DFT results

compound; space group; system; method; remark; result; observed
Hf4CNS2; P-3m1; -; DFT-r2SCAN; -; "principal EFG component V_zz at the S site 3.76 ×10²¹ V/m²; quadrupole asymmetry parameter for sulfur 0.00; abs(C_Q) for S 6.30 MHz; highest pure quadrupole resonance frequency of sulfur 3.15 MHz"; -
UOs3B2; P6/mmm; -; DFT-r2SCAN; -; "average Bader volume of U 17.9 Å3; average Bader volume of Os 15.7 Å3; average Bader volume of B 7.0 Å3"; -
Hf(0001) bonded to cubic perovskite-type KMgF3(110); -; -; r2SCAN+rVV10; this method failed a lab check: a work of adhesion's change between two substrates; "work of separation 1.00 J m-2; work of adhesion (capped at twice the metal surface energy) 0.998 J m-2; Young–Dupré contact angle 123 deg"; -
zinc-blende CdTe; F-43m; -; HSE06+D3; -; magnetization M 0.00 μB per atom; -
ilmenite-type manganese titanate; -; -; r2SCAN+U; -; "maximum local magnetic moment 4.15 μ_B; magnetization 0.00 T; ferromagnetic stabilization energy relative to the lowest competing magnetic order -29 meV per magnetic atom"; ordered moment = 4.55 μB (trigonal, for Mn, 4.2 K)
AgGeSiP3; Cm; missing germanium atom (V_{Ge}), in the growth limit that most favours this defect; r2SCAN with HSE06 band edges; further charges may be stable; midgap formation energy 1.04 eV; -
Zr2NbGe; P4/mmm; -; DFT-r2SCAN; -; average interband ε₂ between 800 and 2500 nm 39; -
cubic rubidium nickel fluoride; Pm-3m; -; r2SCAN+U; -; "Néel temperature 168 K; MFA critical temperature T_c 236 K; asymptotic Curie temperature -253 K; width of the magnon spectrum 61 meV; maximum magnon propagation speed 22 km/s"; RbNiF3 (6H, P63/mmc): Curie-Weiss temperature = -300 K (Curie-Weiss susceptibility fit)
CdIn4As4Se; R3m; As vacancy, site 3a at 0 0 0.05, in the growth that favours it most; r2SCAN+rVV10 with HSE06 band edges; further charges may be stable; midgap formation energy 1.51 eV; -
SnInPt2Ca; P4/nmm; -; DFT-r2SCAN; -; density 9.94 g cm⁻³; -
Ga7Pt3; Im-3m; -; DFT-r2SCAN; -; "unscreened intraband plasma energy 4.98 eV; lowest bulk plasmon energy 14.89 eV; plasmonic figure of merit −ε′/ε″ at 633 nm 0.03; solar absorptance α_s (opaque) 41 %; T_vis of a 10 nm film 21 %; average interband ε₂ between 800 and 2500 nm 29"; -
AcAl3B4O12; R32; -; DFT-HSE06; -; "calculated lowest direct bandgap 7.45 eV; calculated band-gap energy (incl. SOC) 7.19 eV; calculated SOC-corrected minimum direct gap 7.40 eV"; -
Rb12Au6O; R-3; -; DFT-r2SCAN; -; cell volume per atom 45.0 A^3/atom; -
Ti2W4CN5; P3m1; -; rev-vdW-DF2; -; density of electronic states g(E) within roughly 0.4 eV on either side of the Fermi level 0.437 states/eV per atom; -
SrPdCd2; Cmcm; -; DFT-r2SCAN; metallic, and in good metals electrons carry most of the heat; "κ_e (Wiedemann–Franz, 300 K) 33 W/m-K; bulk/shear modulus ratio 2.49; longitudinal sound velocity 3.24 km/s; shear wave velocity 1.66 km/s; v_m 1.86 km/s; Debye temperature θ_D 192 K; minimum lattice thermal conductivity 0.44 W/m-K"; -
Ga2Zn2Mg3; Immm; -; DFT-r2SCAN; -; maximum ρλ over the transport axes 19.5 ×10⁻¹⁶ Ω m²; -